compound, space group, method, highest longitudinal-optic (LO) polar mode frequency [cm^-1]
ZrVO₄, "C2/m, #12", r2SCAN+U and HSE06, 1025
KHo₂CuSe₄, "Cmcm, #63", r2SCAN and r2SCAN+rVV10, 221
chalcopyrite BeGeAs₂, -, r²SCAN, 546
SrCaCr2O8, I-4m2, r²SCAN, 1022